{"formula": "Mg3Zn2O5", "sg": "R-3m", "xc": "PET-OMat-S (machine-learned potential)", "cell volume (hexagonal axes) [Å³]": 296.1, "number of atoms in the cell": 30, "volume per atom [Å³]": 9.871}
{"formula": "ruthenium tetroxide", "sg": "C2/c", "xc": "HSE06+D3", "cell volume [Å³]": 327.6, "number of atoms in the cell": 20}
{"formula": "GaSi28C3", "sg": "I-43m", "xc": "B3LYP", "cell volume (Z = 2) [Å³]": 1181, "volume per atom [Å³]": 18.46}
{"formula": "α-magnesium", "xc": "BEEF-vdW", "cell volume (2 atoms) [Å³]": 46.00}
{"formula": "CaPdCuZn", "sg": "R3m", "xc": "HSE", "cell volume (hexagonal axes, Z = 3) [Å³]": 240.8}
{"formula": "CdMnO3", "sg": "Pnma", "xc": "r²SCAN+U", "cell volume (20 atoms) [Å³]": 206.0, "volume per atom [Å³]": 10.30}
{"formula": "Cu2MnFeO4", "sg": "P-1", "xc": "r²SCAN+U", "cell volume (8 atoms) [Å³]": 91.76}
{"formula": "Nb2Pt", "sg": "I4/mcm", "xc": "SevenNet-l3i5 (machine-learned potential)", "cell volume [Å³]": 216.8, "number of formula units Z": 4, "volume per atom [Å³]": 18.07}
{"formula": "InSc2GaN4", "sg": "I-4m2", "xc": "PET-OMAD-S (machine-learned potential)", "cell volume [Å³]": 179.1, "number of formula units Z": 2}
{"formula": "FrRb2Ag3As2", "sg": "R-3m", "xc": "rev-vdW-DF2", "cell volume (hexagonal axes, Z = 3) [Å³]": 735.1}
{"formula": "dichromium nitride", "sg": "P-31m", "xc": "HSEsol", "cell volume (9 atoms) [Å³]": 94.14, "volume per atom [Å³]": 10.46}
{"formula": "SrBiO2Cl", "sg": "Cmcm", "xc": "GGA-PBE", "cell volume [Å³]": 418.8, "number of atoms in the cell": 20}